At the optB88-vdW level, Na at the Pd position in hexagonal palladium monotelluride (1 of 16 replaced) shows a density of states within about 0.4 eV of the Fermi level of 0.521 states/eV per atom. At the HSE06 level, KLiSi2O5 (#4) shows a theoretical least direct gap of 6.72 eV. According to r2SCAN, Ti2VIr3 (#47) has a states at the Fermi level per eV per atom of its element (Ti 3d) of 1.18, a states at the Fermi level per eV per atom of its element (V 3d) of 0.98 and a states at the Fermi level per eV per atom of its element (Ir 5d) of 0.35. At the r2SCAN level, the complex formed by Sn at the Ge position and B at the Si position in zinc blende SiGe (ordered alloy) (remark: B_Si–Sn_Ge(-1) can rearrange into a lower defect) shows a lowest energy found relative to the nearest pair (charge -1, 4.6 Å apart) of 0.17 eV.